crystal	symmetry	theory	Sommerfeld coefficient [mJ/(mol K²)]
NiAg₂Al₃	#156	PBEsol+DMFT	5.922